Calculated properties

formula & symmetry & functional & result \\
\hline
BaSc2O(BO3)2 & R32 & r2SCAN shifted to the HSE06 gap & refractive index at 589 nm (E ⊥ c) 1.62; refractive index n_c at 589 nm 1.64 \\
BaHgGeTe4 & Ama2 & r2SCAN+rVV10 & D_calc 5.99 g cm⁻³; energy above the convex hull of competing phases 20 meV/atom; cohesive energy 3.12 eV per atom \\
C16H11F3O & P-1 & r2SCAN+rVV10 & calculated smallest direct band-gap energy E_g,dir 2.21 eV \\
L12 FePt3 & Pm-3m & r²SCAN & ⟨q_Bader⟩(Fe) 1.05 e; ⟨q_Bader⟩(Pt) -0.35 e \\
Cs2ReI2Cl4 & I4/mmm & r2SCAN+rVV10 & hole effective mass in the ab plane 2.8 m0; hole mass parallel to the c-axis 3.4 m0 \\
Zr6Al3CN2 & C2/m & r²SCAN & lowest optical-branch frequency at the BZ center (negative for an imaginary mode) 114.3 1/cm \\
Sc2Cu5Al5 & Pmmm & r²SCAN & ⟨q_Bader⟩(Sc) 1.59 e; ⟨q_Bader⟩(Cu) -1.61 e; ⟨q_Bader⟩(Al) 0.97 e \\
C4H5GdN2O7S & P21/c & r2SCAN+rVV10 & intralayer hole effective mass 1.8 m0; DOS effective mass m*_DOS (holes) 3.3 m0; effective density of states in the valence band at room temperature 1.5e+20 cm⁻³; spacing between the uppermost valence band and the next one of like spin 0.00 eV; energy separation between the spin-up and spin-down valence-band maxima 0.01 eV \\